First-principles data

Formula & Symmetry & Case & Theory & Result \\
\hline
tetragonal ZnBeO2 & I-42d, no. 122 & - & DD-RSH-CAM with spin-orbit coupling & calculated excess of the least direct gap over the band gap by DD-RSH-CAM 0.00 eV \\
wurtz-stannite Cu2MnSiSe4 & - & (120) surface plane, CuSe termination above MnSe and Se & r2SCAN & outer atoms move out from slab middle (Cu) -0.67 Å; outer atoms move out from slab middle (Se) -0.03 Å \\